First-principles data

With RPBE, we obtain for fluorite-type AuGa$_2$ a unit-cell volume of 247.8 Å³ and a number of formula units Z of 4.

Calculations on TiP$_2$S$_8$Cl$_2$ [P2$_1$/c, #14] with r²SCAN+rVV10 yield a cell volume (52 atoms) of 1280 Å³ and a volume per atom of 24.61 Å³.

Calculations on CaY$_2$HfSe$_6$ [R3, #146] with r2SCAN yield a cell volume V (hexagonal axes) of 833.7 Å³ and a number of atoms in the cell of 30.

With PBEsol, we obtain for PtZnC$_4$N$_4$ [P4$_2$/mcm, #132] a unit cell volume of 385.8 Å³ and a number of atoms in the cell of 20.